Computed values

r2SCAN meta-GGA gives InGeAsS [R3m] a volume of 26.4 Å³ per atom.

r2SCAN+rVV10 gives C40H26K2O8 [C2/c] a hole mass (at 21° from c) of 15 m_e and a hole mass (at 19° from [101]) of 27 m_e.

r2SCAN meta-GGA predicts that PdMg2Ca [Cmcm] has a plasma frequency of 5.25 eV, a rms Fermi velocity of 6.67 ×10⁵ m/s, a resistivity times mean free path of 13.2 ×10⁻¹⁶ Ω m², a lowest plasma frequency of 4.49 eV, a highest plasma frequency of 6.27 eV and a resistivity times mean free path along best axis of 10.1 ×10⁻¹⁶ Ω m².

r2SCAN meta-GGA predicts that MgPd9Cu2 [P4/mmm] has an interband ε2 (0.5 eV) of 94, an interband ε2 (0.75 eV) of 53, an interband ε2 (1 eV) of 33, an interband ε2 (1.25 eV) of 26, an interband ε2 (1.5 eV) of 23 and an interband ε2 (2 eV) of 17.